{"formula": "Ba2LaIn3", "sg": "Cmmm", "xc": "r2SCAN", "unscreened plasma energy of free electrons [eV]": 2.30, "least unscreened plasma energy over polarisations [eV]": 1.69, "lowest plasmon [eV]": 9.73, "plasmonic quality −ε1/ε2 at 633 nm": 0.43, "sunlight absorbed by an opaque piece [%]": 40, "daylight through a 10 nm film [%]": 29}
{"formula": "HfRh₄Zn₂Ga", "sg": "P4/mmm", "xc": "r2SCAN", "field gradient Vzz (Hf) [×10²¹ V/m²]": 0.75, "field gradient's asymmetry (Hf)": 0.00, "quadrupole coupling size (Hf) [MHz]": 61.1, "highest NQR line (Hf) [MHz]": 13.1, "field gradient Vzz (Rh) [×10²¹ V/m²]": -2.22, "field gradient's asymmetry (Rh)": 0.10}
{"formula": "CaLaPt₄", "sg": "F4̄3m", "xc": "PBEsol", "formation energy [eV/atom]": -1.02}
{"formula": "β-Li3PO4", "sg": "Pmn21", "case": "C on O's site, site 4b at 0.21 0.69 0.4", "xc": "r2SCAN with HSE06 band edges", "transition level below conduction band (+4/+3) [eV]": 7.19, "transition level above valence band (+1/0) [eV]": 2.23, "transition level below conduction band (+1/0) [eV]": 5.78, "transition level above valence band (0/-1) [eV]": 4.91, "transition level below conduction band (0/-1) [eV]": 3.10}
{"formula": "Cs₂KTlCl₆", "sg": "Fm3̄m", "xc": "r2SCAN+rVV10", "formation energy [eV/atom]": -1.84}
{"formula": "ordered Hg₀.₅Cd₀.₅Se", "sg": "Pmn2₁", "case": "electrons in the conduction band", "xc": "r2SCAN with spin–orbit coupling", "remark": "The undoped crystal's own electrons and holes change the coefficient by 10 μV/K or more up to 10¹⁸ per cm³ at 600 K and up to 10¹⁹ at 900 K, and the second set's often at heavier doping and lower temperature too. Those values hang on the gap, and on giving electrons and holes the same relaxation time. r2SCAN usually makes a gap too narrow. HSE06 gives these bands a gap of 0.56 eV", "highest power factor over relaxation time (with a coefficient of at least 100 microvolt per K, 600 K) [×10¹⁰ W/(m K² s)]": 1.8, "highest power factor over relaxation time (with a coefficient of at least 100 microvolt per K, 900 K) [×10¹⁰ W/(m K² s)]": 3.6}
{"formula": "SrAgAlF6", "sg": "P-31c", "xc": "r2SCAN", "bulk modulus [GPa]": 63}
{"formula": "Nb₃TiC₂Ge₂", "sg": "P3m1", "case": "(112̄0)-oriented surface, thickness t = 7.9 Å", "xc": "HSE06", "work function [eV]": 3.93}
{"formula": "Ti3Ru", "sg": "Fm-3m", "xc": "PBEsol+DMFT", "largest lasting moment of a d shell in the paramagnet [μB]": 0.716, "largest instantaneous moment of a d shell [μB]": 1.782, "mass enhancement of the quasiparticles": 1.412}
{"formula": "LiNpSn₂Cl₈", "sg": "P1̄", "case": "237Np Mössbauer resonance", "xc": "r2SCAN", "isomer shift against NpAl2 (Np) [mm/s]": 31}
{"formula": "NiSn₂Pb₂", "sg": "Immm", "xc": "SOGGA11", "computed band gap [eV]": 0.00}
{"formula": "TiSi₂(010) [Cmcm] grown on rhombohedral Sb₂Te₃(0001)", "xc": "r2SCAN+rVV10", "remark": "this method failed a lab check: work of separation", "work of separation [J/m²]": 1.20}
{"formula": "LiBaBi", "sg": "P6₃/mmc", "xc": "r2SCAN+rVV10", "computed band gap [eV]": 0.92}
{"formula": "Im-3m Nb(100) on R-3m NaHF2(01-12)", "xc": "r2SCAN+rVV10", "remark": "this method failed a lab check: work of separation", "work of separation [J/m²]": 0.678}
{"formula": "LaCeGeSi", "sg": "Amm2", "xc": "r2SCAN", "plasma frequency [eV]": 2.35, "rms Fermi velocity [×10⁵ m/s]": 2.93, "resistivity times mean free path [×10⁻¹⁶ Ω m²]": 28.4, "lowest plasma frequency [eV]": 2.18, "highest plasma frequency [eV]": 2.66, "resistivity times mean free path along best axis [×10⁻¹⁶ Ω m²]": 24.1}
{"formula": "YPt4Zn", "sg": "F-43m", "xc": "r2SCAN", "states at the Fermi level [per eV per atom]": 0.33}
{"formula": "Ca2CrMoO6", "sg": "P21/c", "xc": "HSE06", "computed band gap [eV]": 1.42}
{"formula": "hexagonal MgB₂(101̄0) grown on orthorhombic SrHfO₃(001)", "xc": "r2SCAN+rVV10", "shortest distance across [Å]": 1.41, "interface dipole [eV]": 1.39}
{"formula": "Ba2Ca2As2O", "sg": "I4/mmm", "xc": "r2SCAN+rVV10", "remark": "without LO-TO splitting", "highest zone-center phonon frequency [cm-1]": 335}
{"formula": "As", "sg": "Pm-3m", "xc": "r2SCAN", "density of states within about 0.2 eV of the Fermi level [states/eV per atom]": 0.401, "mean Fermi velocity [10⁵ m/s]": 16.75}
{"formula": "MnScThO₅", "sg": "C2/m", "xc": "r2SCAN+U", "volume [Å³/atom]": 12.8}
{"formula": "Co₅Pd", "sg": "Cmmm", "xc": "r2SCAN", "states at the Fermi level [per eV per atom]": 0.88}
{"formula": "datolite-type GdGeBO₅", "xc": "r2SCAN+U ΔSCF, scaled to measurement", "estimated energy of Ce³⁺'s lowest 4f-5d absorption [eV]": 3.69}
{"formula": "hexagonal BN", "case": "vacancy–magnesium defect pair (Vac_B–Mg_B)", "xc": "HSE06", "remark": "Mg_B–v_B(+1) can rearrange into a lower defect; Mg_B–v_B can rearrange into a lower defect; v_B can rearrange into a lower defect", "binding energy (positive if they attract) (Mg_B(+1) + v_B(0) → Mg_B–v_B(+1)) [eV]": 3.28}
{"formula": "Ba10Bi4O3", "sg": "I4/mmm", "xc": "r2SCAN+rVV10", "remark": "metallic, and in good metals electrons carry most of the heat", "bulk over shear modulus": 1.90, "longitudinal sound speed [km/s]": 3.20, "transverse sound speed [km/s]": 1.78, "mean sound speed [km/s]": 1.99, "Debye temperature [K]": 183, "minimum lattice thermal conductivity [W/(m K)]": 0.36}
{"formula": "Ge(SeO₃)₂", "sg": "Pa3̄", "xc": "r2SCAN", "strongest infrared line [cm-1]": 721, "strongest infrared line's intensity [km/mol]": 2325, "total infrared intensity [km/mol]": 6148, "highest polar longitudinal frequency [cm-1]": 857}
{"formula": "YPtP", "sg": "P63/mmc", "xc": "r2SCAN", "elastic constant (C11) [GPa]": 249, "elastic constant (C12) [GPa]": 143, "elastic constant (C13) [GPa]": 87.1, "elastic constant (C33) [GPa]": 160, "elastic constant (C44) [GPa]": 50.3}
{"formula": "LaPdBN", "sg": "P4/nmm", "xc": "r2SCAN", "width of hyperbolic range [eV]": 0.00, "mean interband ε2 from 800 to 2500 nm": 15}
{"formula": "MnCu₁₄Sn", "sg": "P4/mmm", "xc": "PBEsol+DMFT", "largest lasting moment of a d shell in the paramagnet [μB]": 3.583, "largest instantaneous moment of a d shell [μB]": 3.696}
{"formula": "LaNi₄Zn₂", "sg": "I4/mmm", "xc": "r2SCAN", "reflectance (450 nm) [%]": 56, "reflectance (550 nm) [%]": 59, "reflectance (633 nm) [%]": 61, "reflectance (650 nm) [%]": 62}
{"formula": "hexagonal Hf₃Al₃C₅(0001) grown on rhombohedral TlBiTe₂(0001)", "xc": "r2SCAN+rVV10", "remark": "this method failed a lab check: work of separation", "work of separation [J/m²]": 1.14}
{"formula": "BiB₂O₄F", "sg": "P3₂", "xc": "r2SCAN shifted to the HSE06 gap", "onset of direct absorption at 1 per μm [eV]": 5.95, "computed onset above band gap [eV]": 0.00, "onset of direct absorption at 10 per μm [eV]": 6.12, "direct absorption at 589 nm [per μm]": 0.00, "efficiency of an ideal solar cell 0.5 μm thick by direct absorption [%]": 0.0}